At the r2SCAN level, KSbO3 (potassium metaantimonate) (space group R-3) (remark: without LO-TO splitting) shows an ω_max(Γ) of 656 cm⁻¹.
At the r2SCAN level, Sc2HfN (space group C2/m) shows a D_calc of 6.78 g/cc, an energy above the convex hull of competing phases of 23 meV per atom, a cohesion energy of 5.88 eV atom⁻¹ and an electronic density of states at the Fermi level N(E_F) of 0.52 per eV per atom.
According to r2SCAN, CsV2O4(IO3)3 (space group Ima2) has an excess energy of the non-polar reference phase over the polar crystal of 174 meV per atom.
According to r2SCAN, Y2FeB10 (space group Pbam) has an EFG tensor eigenvalue V_zz for Y of 3.50 ×10²¹ V/m², an asymmetry parameter η of the Y EFG tensor of 0.47, an EFG tensor eigenvalue V_zz for Fe of -0.85 ×10²¹ V/m² and an asymmetry parameter η of the Fe EFG tensor of 0.83.
According to r2SCAN, Ni7PtSi8 (space group P-1) (remark: metallic, and in good metals electrons carry most of the heat) has a ratio of bulk to shear moduli (K/G) of 2.08, a compressional wave velocity of 6.54 km/s, a sound velocity v_T (shear mode) of 3.54 km/s, a Debye velocity of 3.95 km/s, a Debye temperature T_D of 509 K and a minimum lattice contribution to the thermal conductivity of 1.4 W/mK.
According to r2SCAN, CrRh2Al8 (space group Immm) has a stiffness coefficient c11 of 267 GPa, a stiffness coefficient c12 of 77.8 GPa, a stiffness coefficient c13 of 113 GPa, a stiffness coefficient c22 of 203 GPa, a stiffness coefficient c23 of 81.3 GPa and a stiffness coefficient c33 of 171 GPa.
According to r2SCAN, Cu4W3MoO16 (space group P1) has a m_e* (7° from a*) of 4.5 m_0 and a conduction-band effective mass at 8° to the b direction of 16 m_0.
According to HSE06, Sr2YbTaO6 (space group P21/c) has a theoretical E_gap of 5.2 eV.
According to r2SCAN, MgNi3Zn2 (space group P4/mmm) has an average Bader volume of Mg of 5.4 Å^3, an average Bader volume of Ni of 15.2 Å^3 and an average Bader volume of Zn of 11.3 Å^3.
At the r2SCAN level, H_i–C_Ga in hexagonal gallium(III) nitride shows a transition level ε(2+/0) measured from the VBM of 1.64 eV.
At the TM level, MgMnCo2 (space group P4/mmm) (-0.75% biaxial strain in the (001) plane) shows a volume of 12 Å^3/atom.
According to r2SCAN, Sr6Rh2Pt (space group P-31m) has a resistivity–mean free path product along the worst axis of 41.0 ×10⁻¹⁶ Ω m².